DFT results

1. Sr2BiAlO6 (space group No. 14): r²SCAN ⟨q_Bader⟩(Sr) 1.62 e, ⟨q_Bader⟩(Bi) 2.62 e, ⟨q_Bader⟩(Al) 2.60 e, ⟨q_Bader⟩(O) -1.41 e
2. Mg2Y3Au2AgIn (space group No. 8), Pt atom occupying an Au lattice site, 1 in 6: PET-OMAD-S (machine-learned potential) substitution energy -0.69 eV
3. SrCa2AuN (space group No. 123): r²SCAN atomic volume 23.9 Å^3/atom
4. ZB InAs: r2SCAN+rVV10 (remark: may be too low, without LO-TO splitting) highest phonon frequency ω_max 229 1/cm
5. BaMoO3 (space group No. 123), neutral Ba-site vacancy, Ba-rich: r2SCAN+U (remark: Another defect let the crystal relax to a form that is 19 meV per atom lower, so the crystal is unstable at 0 K, and these numbers are for the undistorted form) defect formation energy (no ionic relaxation) 6.62 eV
6. SrLa2Ta2N6 (space group No. 139), mobile electrons: HSE06 with spin–orbit coupling maximum power factor divided by relaxation time at 300 K 13 ×10¹⁰ W/(m K² s), maximum power factor divided by relaxation time at 600 K 31 ×10¹⁰ W/(m K² s), maximum power factor divided by relaxation time at 900 K 47 ×10¹⁰ W/(m K² s)
7. Sn2Ge9Si (space group No. 156): PET-MAD-S 1.6 (machine-learned potential) E_f 0.05 eV/atom
8. Mg2InSbO6 (space group No. 146): r²SCAN largest electro-optic tensor element r_ij 2.12 pm/V, largest EO figure of merit n³r 15.2 pm/V, highest n³r normalized by the relative permittivity in the field direction 1.27 pm/V